Crystal	Space group	Method	Result
WRu3	I4/mmm	r²SCAN	elastic stiffness constant C11 479 GPa; elastic stiffness constant C12 263 GPa; elastic stiffness constant C13 259 GPa; elastic stiffness constant C33 479 GPa; elastic stiffness constant C44 232 GPa; elastic stiffness constant C66 253 GPa
Sr2PdPtO6	R-3	r²SCAN	elastic stiffness constant C11 262 GPa; elastic stiffness constant C12 153 GPa; elastic stiffness constant C13 112 GPa; elastic stiffness constant C33 213 GPa; elastic stiffness constant C44 58.8 GPa; elastic stiffness constant C14 0.7 GPa
C15H24Cl2FeN24O8	R3	r²SCAN+rVV10	elastic stiffness constant C15 -0.6 GPa
enstatite (MgSiO3)	-	r²SCAN	elastic stiffness constant C11 214 GPa; elastic stiffness constant C12 57.0 GPa; elastic stiffness constant C13 48.9 GPa; elastic stiffness constant C22 240 GPa; elastic stiffness constant C23 75.0 GPa; elastic stiffness constant C33 177 GPa